With an independent-particle absorption spectrum (r²SCAN+rVV10, shifted to HSE06's gap), we obtain for rhombohedral RbTl3Br2Cl2 (R-3m, No. 166) (gap: HSE06, wavelength: 589, thickness: 500) a Abbe number of 16.1.
With an independent-particle absorption spectrum (r²SCAN, shifted to HSE06's gap), we obtain for rhombohedral Mg3MoO6 (R3, No. 146) (gap: HSE06, wavelength: 589, thickness: 500) a Abbe number of 15.3.
With an independent-particle absorption spectrum (r²SCAN+rVV10, shifted to HSE06's gap), we obtain for tetragonal CsNbO2F2 (P4/mmm, No. 123) (gap: HSE06, wavelength: 589, thickness: 500) a Abbe number of 18.9.
With an independent-particle absorption spectrum (r²SCAN, shifted to HSE06's gap), we obtain for monoclinic PdGeF8 (C2, No. 5) (gap: HSE06, wavelength: 589, thickness: 500) a Abbe number of 24.5.
With an independent-particle absorption spectrum (r²SCAN+rVV10, shifted to HSE06's gap), we obtain for RaBeCl4 (I41/a) (gap: HSE06, wavelength: 589, thickness: 500) a Abbe number of 50.4.
With an independent-particle absorption spectrum (r²SCAN, shifted to HSE06's gap), we obtain for orthorhombic Li2ZnBO2(BO3) (Cmc21, No. 36) (gap: HSE06, wavelength: 589, thickness: 500) a Abbe number of 63.3.
With an independent-particle absorption spectrum (r²SCAN, shifted to G0W0's gap), we obtain for perovskite CsCaF3 (gap: G0W0, wavelength: 157, thickness: 500) a Abbe number of 120.6.